{"formula": "CsO3I", "sg": "R3m", "xc": "GGA-PBEsol", "softest optical mode frequency at q = 0 (negative if unstable) [cm-1]": 81.04, "average linear thermal expansion coefficient at room temperature [ppm/K]": 41.46, "CTE perpendicular to c at room temperature [ppm/K]": 40.18, "α_c at room temperature [ppm/K]": 44.01, "Grüneisen parameter at room temperature": 1.655, "heat capacity C_p at room temperature [J/(mol K)]": 110.35}
{"formula": "YIrPtGe2 (yttrium iridium platinum germanide)", "sg": "P4/nmm, tetragonal", "xc": "r²SCAN", "hull distance [meV per atom]": 0.0, "cohesive energy [eV atom⁻¹]": 5.86, "density of states at the Fermi level [per eV per atom]": 0.36, "bare Sommerfeld coefficient [mJ/(mol K²)]": 4.25, "theoretical density [g/cc]": 11.46, "formation enthalpy with spin-orbit coupling [eV atom⁻¹]": -0.904}
{"formula": "Ni2IrAu intermetallic", "sg": "P4/mmm, tetragonal", "xc": "r²SCAN", "hull distance [meV per atom]": 88, "cohesive energy [eV atom⁻¹]": 4.89, "density of states at the Fermi level [per eV per atom]": 0.92, "bare Sommerfeld coefficient [mJ/(mol K²)]": 8.64, "theoretical density [g/cc]": 15.81, "formation enthalpy with spin-orbit coupling [eV atom⁻¹]": 0.058}
{"formula": "K2Zn3(SeO3)4", "sg": "C2/c, monoclinic", "xc": "r²SCAN", "50 K vibrational entropy [J/(mol K)]": 67, "100 K vibrational entropy [J/(mol K)]": 187, "200 K vibrational entropy [J/(mol K)]": 384, "298 K vibrational entropy [J/(mol K)]": 536, "600 K vibrational entropy [J/(mol K)]": 853, "1000 K vibrational entropy [J/(mol K)]": 1109}
{"formula": "Ba2SrSO6", "sg": "Fm-3m, cubic", "xc": "GGA-PBEsol", "softest optical mode frequency at q = 0 (negative if unstable) [cm-1]": 113.6, "relative permittivity ε_r (electronic contribution, averaged over directions)": 4.194, "average linear thermal expansion coefficient at room temperature [ppm/K]": 10.66, "Grüneisen parameter at room temperature": 1.718, "heat capacity C_p at room temperature [J/(mol K)]": 193.9, "298.15 K entropy [J/(mol K)]": 214.5}
{"formula": "Cs3KHf2O6 (cesium potassium hafnium oxide)", "sg": "Ama2, orthorhombic", "xc": "r²SCAN, harmonic, at constant volume", "harmonic heat capacity at 298 K by r2SCAN [J/(mol K)]": 256}
{"formula": "Y2Sc5Ni2", "sg": "Cmce", "xc": "r²SCAN", "hull distance [meV per atom]": 75, "cohesive energy [eV atom⁻¹]": 4.34, "density of states at the Fermi level [per eV per atom]": 0.96, "bare Sommerfeld coefficient [mJ/(mol K²)]": 20.34, "theoretical density [g/cc]": 4.18}
{"formula": "Ta2Ni3Pt4 intermetallic", "sg": "C2/m, monoclinic", "xc": "r²SCAN", "hull distance [meV per atom]": 52, "cohesive energy [eV atom⁻¹]": 6.41, "density of states at the Fermi level [per eV per atom]": 0.60, "bare Sommerfeld coefficient [mJ/(mol K²)]": 12.78, "theoretical density [g/cc]": 17.29, "formation enthalpy with spin-orbit coupling [eV atom⁻¹]": -0.567}
{"formula": "CaTi2Ir2 intermetallic", "sg": "I4/mmm, tetragonal", "xc": "r²SCAN", "hull distance [meV per atom]": 0.0, "cohesive energy [eV atom⁻¹]": 5.93, "density of states at the Fermi level [per eV per atom]": 0.80, "bare Sommerfeld coefficient [mJ/(mol K²)]": 9.45, "theoretical density [g/cc]": 8.92, "formation enthalpy with spin-orbit coupling [eV atom⁻¹]": -0.792}
{"formula": "BaN2 (barium pernitride)", "sg": "I4/mmm, tetragonal", "xc": "PET-OMAD-S (machine-learned potential)", "softest optical mode frequency at q = 0 (negative if unstable) [cm-1]": 218.9, "average linear thermal expansion coefficient at room temperature [ppm/K]": 10.14, "CTE perpendicular to c at room temperature [ppm/K]": 9.504, "α_c at room temperature [ppm/K]": 11.41, "Grüneisen parameter at room temperature": 0.977, "heat capacity C_p at room temperature [J/(mol K)]": 62.04}
{"formula": "amorphous Ge22Te55Se23", "xc": "r²SCAN+rVV10", "remark": "a learned potential made the glass", "S_vib at room temperature [k_B per atom]": 5.56, "zero-point energy (ZPE) [meV per atom]": 21.9}
{"formula": "Sc4TiSb5 (scandium titanium antimonide)", "sg": "I4/mmm, tetragonal", "xc": "PBEsol+DMFT", "Sommerfeld coefficient γ [mJ/(mol K²)]": 10.23}
{"formula": "TaVZr2Se8 (tantalum vanadium zirconium selenide)", "sg": "P-1, triclinic", "xc": "PBEsol+DMFT", "Sommerfeld coefficient γ [mJ/(mol K²)]": 77.99}
{"formula": "amorphous As47Se53", "xc": "r²SCAN+rVV10", "remark": "a learned potential made the glass", "S_vib at room temperature [k_B per atom]": 4.99, "zero-point energy (ZPE) [meV per atom]": 26.5}
{"formula": "Ba3TiIr2O9", "sg": "P63/mmc", "xc": "r²SCAN", "constant-volume heat capacity at 50 K [J/(mol K)]": 63, "constant-volume heat capacity at 100 K [J/(mol K)]": 147, "constant-volume heat capacity at 200 K [J/(mol K)]": 255, "constant-volume heat capacity at 298 K [J/(mol K)]": 306, "constant-volume heat capacity at 600 K [J/(mol K)]": 354, "constant-volume heat capacity at 1000 K [J/(mol K)]": 366}
{"formula": "Mg5RhPt6 intermetallic", "sg": "Immm, orthorhombic", "xc": "r²SCAN", "hull distance [meV per atom]": 40, "cohesive energy [eV atom⁻¹]": 4.75, "density of states at the Fermi level [per eV per atom]": 0.37, "bare Sommerfeld coefficient [mJ/(mol K²)]": 10.6, "theoretical density [g/cc]": 12.63, "formation enthalpy with spin-orbit coupling [eV atom⁻¹]": -0.717}
{"formula": "Hf2ZrV2Se10 (hafnium zirconium vanadium selenide)", "sg": "C2/m, monoclinic", "case": "two-dimensional structure, 1 layer", "xc": "PBEsol+DMFT", "Sommerfeld coefficient γ [mJ/(mol K²)]": 77.10}
{"formula": "AgIn2", "sg": "I41/amd", "xc": "r²SCAN", "hull distance [meV per atom]": 43, "cohesive energy [eV atom⁻¹]": 2.58, "density of states at the Fermi level [per eV per atom]": 0.37, "bare Sommerfeld coefficient [mJ/(mol K²)]": 2.61, "theoretical density [g/cc]": 8.30}
{"formula": "SrAu4Ga4 intermetallic", "sg": "P4_2/nmc, tetragonal", "xc": "r²SCAN", "hull distance [meV per atom]": 30, "cohesive energy [eV atom⁻¹]": 3.41, "density of states at the Fermi level [per eV per atom]": 0.36, "bare Sommerfeld coefficient [mJ/(mol K²)]": 7.65, "theoretical density [g/cc]": 10.54, "formation enthalpy with spin-orbit coupling [eV atom⁻¹]": -0.445}
{"formula": "BaRuTeO6", "sg": "P312, trigonal", "xc": "r²SCAN", "50 K vibrational entropy [J/(mol K)]": 18.9, "100 K vibrational entropy [J/(mol K)]": 55.8, "200 K vibrational entropy [J/(mol K)]": 126.9, "298 K vibrational entropy [J/(mol K)]": 188.1, "600 K vibrational entropy [J/(mol K)]": 322.2, "1000 K vibrational entropy [J/(mol K)]": 431.1}
{"formula": "Rb2MnCl4", "sg": "I4/mmm", "xc": "r²SCAN+U+rVV10", "constant-volume heat capacity at 50 K [J/(mol K)]": 82.6, "constant-volume heat capacity at 100 K [J/(mol K)]": 133.0, "constant-volume heat capacity at 200 K [J/(mol K)]": 161.7, "constant-volume heat capacity at 298 K [J/(mol K)]": 168.0, "constant-volume heat capacity at 600 K [J/(mol K)]": 172.9, "constant-volume heat capacity at 1000 K [J/(mol K)]": 174.3}
{"formula": "C40 vanadium disilicide (VSi2)", "xc": "r²SCAN", "hull distance [meV per atom]": 0.0, "cohesive energy [eV atom⁻¹]": 5.13, "density of states at the Fermi level [per eV per atom]": 0.52, "bare Sommerfeld coefficient [mJ/(mol K²)]": 3.69, "theoretical density [g/cc]": 4.75, "expt.": "Sommerfeld coefficient = 6.06 mJ/(mol K²) (low-temperature specific heat), density = 4.7 g/cm³ (hexagonal)"}
{"formula": "rock-salt strontium sulfide (SrS)", "sg": "Fm-3m, cubic", "xc": "r²SCAN", "average linear thermal expansion coefficient at room temperature [ppm/K]": 12.88, "Grüneisen parameter at room temperature": 1.431, "heat capacity C_p at room temperature [J/(mol K)]": 48.00, "298.15 K entropy [J/(mol K)]": 67.40, "expt.": "linear thermal expansion coefficient = 14 10⁻⁶/K (rock salt, 298 K), heat capacity = 48.7 J/(mol K) (298 K), standard entropy = 68.4 J/(mol K)"}
{"formula": "MgNi5 intermetallic", "sg": "Cmmm, orthorhombic", "xc": "r²SCAN", "hull distance [meV per atom]": 72, "cohesive energy [eV atom⁻¹]": 4.17, "density of states at the Fermi level [per eV per atom]": 0.94, "bare Sommerfeld coefficient [mJ/(mol K²)]": 13.26, "theoretical density [g/cc]": 7.76}